Computed values

DFT (LDA) predicts that NbCo2Si2 (space group I4/mmm) has a unit-cell volume of 122.6 Å³, a number of formula units Z of 2 and a volume per atom of 12.26 Å³.
r²SCAN+rVV10 gives Sb2SiSe7 (space group P1) a unit-cell volume of 277.5 Å³, a number of formula units Z of 1 and a volume per atom of 27.75 Å³.
r²SCAN+rVV10 predicts that wurtzite cadmium monosulfide has a cell volume of 100.2 Å³ and a number of formula units Z of 2.
DFT (r2SCAN) gives Ti2Mg3C (space group P63/mmc) a volume of the conventional unit cell (Z = 2) of 210.5 Å³.
DFT (PBEsol) predicts that V2Mo3HfN6 (space group P3m1) has a unit cell volume of 115.6 Å³, a number of formula units Z of 1 and a volume per atom of 9.636 Å³.
r²SCAN+SOC predicts that MgAgZn2Te4 (space group Ama2) has a unit cell volume (32 atoms) of 976.7 Å³.
DFT (PBEsol) predicts that Ba4Cu2S3 (space group P-3m1) has a unit cell volume of 261.1 Å³ and a number of atoms in the cell of 9.
revPBE gives V3PdCu3Mg (space group P4mm) a unit cell volume (Z = 1) of 113.7 Å³.
DFT (PBEsol) gives Ru5PdGe2Si (space group Amm2) a volume of the unit cell of 251.8 Å³, a number of formula units Z of 2 and a volume per atom of 13.99 Å³.
hybrid DFT (HSE06) gives P-phase sodium metaniobate (space group Pbcm) a unit-cell volume of 473.6 Å³ and a number of atoms in the cell of 40.
r²SCAN+U predicts that Ni2(SO4)3 (space group C2/c) has a volume of the conventional unit cell (68 atoms) of 803.8 Å³.
PBE0 gives Ni2MnGa (space group Fm-3m) a cell volume (16 atoms) of 201.1 Å³.
EAM (force field) predicts that Cu2Al3 (space group P-3m1) has a unit cell volume (5 atoms) of 79.78 Å³ and a volume per atom of 15.96 Å³.
DFT (PBEsol) predicts that Ti4Pd4Cu4Ga2AlIn (space group I-42m) has a unit cell volume of 460.0 Å³, a number of atoms in the cell of 32 and a volume per atom of 14.38 Å³.
SevenNet-l3i5 (machine-learned potential) gives UAsS (space group I4/mmm) a unit-cell volume (12 atoms) of 241.7 Å³ and a volume per atom of 20.14 Å³.
DFT (PBE) gives IrSc3C4 (space group C2/m) a unit-cell volume (Z = 4) of 374.4 Å³.
r²SCAN+rVV10 gives W4ZrO12 (space group I4/mmm) a unit cell volume (34 atoms) of 418.5 Å³.
r²SCAN+rVV10 predicts that alpha-Hg3S2Cl2 (space group I213) has a volume of the conventional unit cell (Z = 4) of 714.8 Å³.
DFT (r2SCAN) gives Si3GeC2 (space group Cc) a unit cell volume of 318.3 Å³ and a number of formula units Z of 4.
DFT (PBEsol) gives Tl2Au4SbBi (space group Fmmm) a unit cell volume (32 atoms) of 763.8 Å³.
vdW-DF-cx gives ScSbTe (space group P4/nmm) a cell volume of 148.6 Å³ and a number of atoms in the cell of 6.
hybrid DFT (HSE06) predicts that Ru2BaP2 (space group Fmmm) has a unit cell volume of 392.4 Å³, a number of atoms in the cell of 20 and a volume per atom of 19.62 Å³.
MACE-MPA-0 (machine-learned potential) gives PtCs2C2 (space group P-3m1) a cell volume (Z = 1) of 150.4 Å³.
PBE+U predicts that K2NiAs2O7 (space group P21212) has a unit cell volume (Z = 2) of 409.2 Å³ and a volume per atom of 17.05 Å³.
hybrid DFT (HSE06) gives La2SiO4Se (space group Pbcm) a cell volume (32 atoms) of 516.8 Å³.
DFT (r2SCAN) gives Al2InAg3Se6 (space group I-4) a cell volume V (Z = 4) of 1236 Å³.
DFT (r2SCAN) predicts that magnesium metaborate (space group Pc) has a volume of the conventional unit cell of 116.5 Å³ and a number of formula units Z of 2.
r²SCAN+rVV10 gives KBICl3 (space group Cm) a cell volume (12 atoms) of 346.6 Å³.
r²SCAN+U gives MnCu2Cl4 (space group Cmmm) a unit cell volume of 286.6 Å³ and a number of formula units Z of 2.
vdW-DF-C09 predicts that Pt6NbTi (space group P4/mmm) has a unit cell volume of 121.5 Å³ and a number of atoms in the cell of 8.
DFT (PBE) predicts that SnZrTiSiO8 (space group P-1) has a unit cell volume of 132.5 Å³ and a number of formula units Z of 1.
DFT (r2SCAN) gives MoWS3O (space group Imma) a volume of the conventional unit cell (Z = 4) of 395.6 Å³.